Crystal	Space group	Case	Method	Remark	Result
HfZrO4	Pc	Al on Zr's site next to La on Zr's site, an ordered alloy	HSE06	-	binding energy of the complex for (Al_Zr-La_Zr) (q = -2) formed from Al_Zr (q = -1) + La_Zr (q = -1) (positive means attraction) 0.15 eV
AlSr2SbO6	#225	-	r2SCAN	has imaginary modes	most negative vibrational frequency of the lattice -51 cm^-1; maximum phonon frequency 823 cm^-1